At the PBEsol+DMFT on the frontier bands at 600 K, paramagnetic level, CsVOF3 (space group P4mm) (kelvin: 600) shows a calculated electronic gap of the paramagnetic phase from dynamical mean-field theory applied to the frontier bands of 6.1 eV, a single-axis long-lived local moment of the paramagnetic phase with the frontier bands treated in DMFT of 1 μ_B and an instantaneous local moment √⟨m_z²⟩ from DMFT for the frontier bands of 1 μ_B.